First-principles data

crystal & symmetry & theory & ΔH_f [eV atom⁻¹] & experimental value \\
\hline
Cs2LiGaF6 & P4/nmm, tetragonal & DFT (r2SCAN) & -3.03 & - \\
Cu5Fe3S6Cl2 & P63mc & DFT (r2SCAN) & -0.56 & - \\
Na2CdBr2F2 & I4/mmm, tetragonal & rev-vdW-DF2 & -1.85 & - \\
Hg7In4 & P4/mmm, tetragonal & DFT (r2SCAN) & 0.03 & - \\
γ′-Cu3Al & - & DFT (PBE) & -0.19 & Cu3Al (phase not stated): formation enthalpy -16.8 kcal/mol, or -0.182 eV/atom (298 K) \\
inverse spinel nickel manganite & Imma, orthorhombic & DFT (r2SCAN) & -1.82 & - \\
Li2SiTeO6 & P-31c, trigonal & DFT (r2SCAN) & -2.06 & - \\
rock-salt HfN & Fm-3m & DFT (PBE) & -1.65 & formation enthalpy -373.6 kJ/mol (cubic, 298 K) \\
Zr5AlSn3 & P63/mcm, hexagonal & DFT (r2SCAN) & -0.66 & - \\
tetragonal lithium metaborate & - & DFT (PBEsol) & -2.47 & LiBO2 (P21/c): formation enthalpy -1019.2 kJ/mol (298.15 K) \\
AlGeSbTe & P3m1 & DFT (r2SCAN) & -0.23 & - \\
Tl2TiO3 & P21/m, monoclinic & r²SCAN+rVV10 & -2.08 & - \\
BaBe3O4 & P-62c, hexagonal & r²SCAN+rVV10 & -2.99 & - \\
EuMg3SiN4 & I41/a, tetragonal & DFT (r2SCAN) & -1.18 & - \\
CeMgNi4 & F-43m & DFT (r2SCAN) & -0.33 & - \\
Ca2AuSb & Fm-3m, cubic & DFT (r2SCAN) & -1.03 & - \\
NaBiTe2O8 & C2, monoclinic & DFT (PBEsol) & -1.18 & - \\
manganese monogermanide (MnGe) & P213, cubic & DFT (PBEsol) & -0.19 & - \\
Ce3Tl & Pm-3m & DFT (r2SCAN) & -0.27 & - \\
CsFe2F7 & P4/mbm, tetragonal & r²SCAN+U & -2.76 & - \\
strontium hydroxide (Sr(OH)2) & P-3m1, trigonal & optB86b-vdW & -1.92 & Sr(OH)2 (Pnma): formation enthalpy -959 kJ/mol (298 K) \\
TaNb4P5 & P-6m2 & PET-OMat-S (machine-learned potential) & -0.98 & - \\
TiMo & Fd-3m, cubic & DFT (PBEsol) & -0.07 & - \\
MgNb2H4 & R-3m, rhombohedral & DFT (r2SCAN) & -0.15 & - \\
AgHTeO3 & P21, monoclinic & r²SCANh & -0.78 & - \\
Pt5AgP & P4/mmm, tetragonal & r²SCAN+rVV10 & -0.21 & - \\
KHfF5 & Cmcm, orthorhombic & DFT (r2SCAN) & -3.84 & - \\
SrAs2O6 & P63/mcm, hexagonal & DFT (r2SCAN) & -1.93 & - \\
YGaN2 & P-4m2, tetragonal & PET-OMat-S+D3(BJ) (machine-learned potential) & -0.95 & - \\
SrP2O6 & P21/c & r²SCAN+rVV10 & -2.72 & SrP2O6 (phase not stated): formation enthalpy -587.5 kcal/mol (derived from vapour pressure data, Knudsen effusion) \\
indium (In) & C2/m, monoclinic & r²SCAN+rVV10 & 0.00 & - \\
Fr2TeAt6 & P63mc, hexagonal & r²SCAN+rVV10 & -0.76 & - \\